Calculated properties

Q: What does DFT-HSE06 give for a (001)-oriented monoclinic SrScAgTe3 surface (space group P21/m, monoclinic) (9.5 Å film)?
A: The calculated band gap Eg is 1.71 eV.

Q: What does DFT-HSE06 give for a random solid solution of Sr0.5Ba0.5WO4 (space group I41/a, tetragonal)?
A: The calculated band gap Eg is 6.22 eV.